We ran r2SCAN meta-GGA on LaMg3Sn2 [No. 12] and found that its elastic modulus c44 is 20.7 GPa, its elastic modulus c55 is 18.1 GPa, its elastic modulus c66 is 25.3 GPa, its elastic modulus c15 is -7.3 GPa, its elastic modulus c25 is 11.3 GPa and its elastic modulus c35 is 2.2 GPa.